First-principles data

| Compound | Space group | Theory | 5s orbital population per In atom (occupied states) | Centre of gravity of the occupied In 5s states with respect to the Fermi energy [eV] | 5p orbital population per In atom (occupied states) | Centre of gravity of the occupied In 5p states with respect to the Fermi energy [eV] |
|---|---|---|---|---|---|---|
| La₂PdIn₃ | Pmm2 | r2SCAN | 1.1 | -5.75 | 2.1 | -2.06 |